{"formula": "ScPd4ZnGa2", "sg": "Immm", "xc": "DFT (PBEsol)", "conventional cell volume (32 atoms) [Å³]": 474.4}
{"formula": "ScAg2", "sg": "I4/mmm", "xc": "PET-OMat (a learned potential that was trained on PBE), at its own relaxed structure and not DFT's", "volume of the unit cell [Å³]": 113.9, "number of atoms in the cell": 6}
{"formula": "As2Ga4PSb", "sg": "P-4m2, #115", "xc": "DFT-LDA", "cell volume V [Å³]": 183.8, "number of atoms in the cell": 8}
{"formula": "Ba-Rh-Ga compound BaRh3Ga2", "sg": "P6/mmm, #191", "xc": "DFT (PBEsol)", "unit cell volume [Å³]": 107.4, "number of formula units Z": 1, "volume per atom [Å³]": 17.90}